Calculated properties

Compound  Space group  Theory  Remark  Result
barium strontium niobium oxide BaSrNb2O6  Fm-3m  r2SCAN  -  volume of the unit cell 539.2 Å³; number of formula units Z 4
ordered W0.5Mo0.5S2  P-6m2  GFN1-xTB (tight binding)  doubtful: it relaxed to a cell whose proportions differ from the given one's by over 8%  volume of the unit cell (6 atoms) 103.8 Å³; volume per atom 17.30 Å³
CaScMg4Cu4 intermetallic  P-1  PBEsol  -  volume of the unit cell 194.9 Å³; number of formula units Z 1; volume per atom 19.49 Å³
In2GaPAs2  I-4m2  PBE+D4  -  volume of the unit cell (Z = 2) 309.3 Å³; volume per atom 25.78 Å³
lepidocrocite-type VO2H  Cmc2_1  r²SCAN+rVV10  -  volume of the unit cell (Z = 4) 145.0 Å³; volume per atom 9.060 Å³
cobalt manganese fluoride CoMnF4  Cmmm  r²SCAN+U  -  volume of the unit cell (12 atoms) 149.5 Å³
platinum boride Pt2B  Fm-3m  r2SCAN  -  volume of the unit cell 155.0 Å³; number of atoms in the cell 12
orthorhombic CaZrO3  Pnma  HSE06  -  volume of the unit cell 257.8 Å³; number of formula units Z 4
scandium tantalum nitride ScTaN  P6_3mc  r2SCAN  -  volume of the unit cell (Z = 2) 85.02 Å³; volume per atom 14.17 Å³
MnCa2SbO6  P2_1/m  r²SCAN+U  -  volume of the unit cell 235.6 Å³; number of atoms in the cell 20; volume per atom 11.78 Å³
LaV2Al20  Fd-3m  LDA  -  volume of the unit cell 2966 Å³; number of formula units Z 8; volume per atom 16.12 Å³
ordered GaSb0.5P0.5  I-42d  r2SCAN  -  volume of the unit cell (16 atoms) 386.1 Å³
barium silver selenide BaAg2Se2  I4_1/amd  r²SCAN+rVV10  -  volume of the unit cell (Z = 4) 576.4 Å³
Sn2Ge5Pb  P3m1  GFN1-xTB (tight binding)  -  volume of the unit cell 225.7 Å³; number of formula units Z 1
Cu5NiSn2  Pmm2  MACE-MPA-0 (machine-learned potential)  -  volume of the unit cell (Z = 1) 112.9 Å³
Xe  P6_3/mmc  PBEsol+D3  -  volume of the unit cell 107.1 Å³; number of atoms in the cell 2; volume per atom 53.53 Å³